{"compound": "Ti₃Zn₂Si", "space_group": "P4/mmm", "method": "PET-OMat-S (machine-learned potential)", "lowest optical phonon at the zone centre (negative if imaginary) [cm⁻¹]": 98.65}
{"compound": "Ta₂Ru₄ZnSn", "space_group": "R3̄m", "system": "(112̄6)-oriented surface", "method": "DFT (r2SCAN)", "surface energy [J/m2]": 2.82}
{"compound": "ErAsTe", "space_group": "Pnma", "method": "DFT (r2SCAN)", "elastic constant (C11) [GPa]": 130, "elastic constant (C12) [GPa]": 55.7, "elastic constant (C13) [GPa]": 38.2, "elastic constant (C22) [GPa]": 133, "elastic constant (C23) [GPa]": 38.4, "elastic constant (C33) [GPa]": 122}
{"compound": "potassium metatitanate (K₂TiO₃)", "space_group": "Cmcm", "method": "GW (G0W0 from r2SCAN)", "theoretical band gap [eV]": 6.17}
{"compound": "Ba₂YV₃O₁₁", "space_group": "P2₁/c", "method": "r2SCAN shifted to the HSE06 gap", "onset of direct absorption at 1 per μm [eV]": 5.13, "theoretical onset above band gap [eV]": 0.05, "onset of direct absorption at 10 per μm [eV]": 5.25, "direct absorption at 589 nm [per μm]": 0.00, "efficiency of an ideal solar cell 0.5 μm thick by direct absorption [%]": 0.0}
{"compound": "Al₃BC₃", "space_group": "P6₃cm", "system": "Mg_Al center, site 6c at 0.35 0 0.89, in the growth that favours it most", "method": "r2SCAN with HSE06 band edges", "remark": "further charges may be stable", "formation energy with Fermi level in mid gap [eV]": 1.03}
{"compound": "BaCu₂AlSe₄", "space_group": "I222", "method": "r2SCAN+rVV10", "quadrupole coupling size (Cu) [MHz]": 15.1, "highest NQR line (Cu) [MHz]": 8.12, "field gradient Vzz (Al) [×10²¹ V/m²]": 0.14, "field gradient's asymmetry (Al)": 0.52, "quadrupole coupling size (Al) [MHz]": 0.493, "highest NQR line (Al) [MHz]": 0.141}
{"compound": "Sc₃GaO₆", "space_group": "R3̄", "system": "at 300 K", "method": "DFT (r2SCAN)", "lattice thermal conductivity [W/(m K)]": 13, "isotopically pure lattice thermal conductivity [W/(m K)]": 13, "lattice thermal conductivity in 100 nm grains [W/(m K)]": 7.6, "lattice thermal diffusivity [mm²/s]": 4.6, "isochoric heat capacity [MJ/(m³ K)]": 2.75, "heat capacity weighted anharmonic linewidth percent of frequency": 1.5}
{"compound": "Cu₀.₃₇₅Ni₀.₆₂₅WO₄", "space_group": "P2/c", "system": "random solid solution", "method": "r2SCAN+U", "mean nearest neighbour distances (Ni–O) [Å]": 2.07, "mean nearest neighbour distances (Cu–O) [Å]": 2.08}
{"compound": "Ti₂TaSi₂", "space_group": "P4/mbm", "method": "hybrid DFT (HSE06)", "theoretical band gap [eV]": 0.00}
{"compound": "vistepite (Mn₄SnH₂Si₄B₂O₁₈)", "method": "r2SCAN+U", "Curie Weiss temperature [K]": -19}
{"compound": "ordered InSb₀.₂₅As₀.₇₅", "space_group": "P4̄3m", "system": "V_As (q = 0) center, As-rich", "method": "r2SCAN+rVV10", "unrelaxed formation energy [eV]": 3.27}
{"compound": "Hf₂Ga₂Al₃", "space_group": "C2/m", "method": "DFT (r2SCAN)", "interband ε2 (0.5 eV)": 33, "interband ε2 (0.75 eV)": 29, "interband ε2 (1 eV)": 28, "interband ε2 (1.25 eV)": 31, "interband ε2 (1.5 eV)": 30, "interband ε2 (2 eV)": 21}
{"compound": "HgGaSeBr", "space_group": "P3m1", "method": "r2SCAN+rVV10", "distance to the next valence band [eV]": 1.78}
{"compound": "Be₂SnGeP₄", "space_group": "I4̄", "system": "Sn_Ge center, in the growth that favours it most", "method": "r2SCAN with HSE06 band edges", "formation energy with Fermi level at valence band top (charge 0) [eV]": 0.02}
{"compound": "ZrPt₇Ge₂", "space_group": "I4/mmm", "system": "(100)-oriented surface, 6.0 Å film", "method": "DFT-PBEsol", "surface energy [J/m2]": 1.98}